DFT results

Compound	Symmetry	System	Method	Lattice constant a [Å]	Lattice constant c [Å]	Density [g/cm³]	Mean distance to the nearest neighbour [Å]	Shortest distance from K to its first shell of neighbours [Å]	Longest distance from K to its first shell of neighbours [Å]	lab value
KLaS2	R-3m	at 3 GPa	DFT (PBEsol)	4.173	21.01	3.806	2.915	3.125	3.125	KLaS2 (α-NaFeO2 type, R-3m) at ambient pressure: a = 4.264 Å (X-ray diffraction)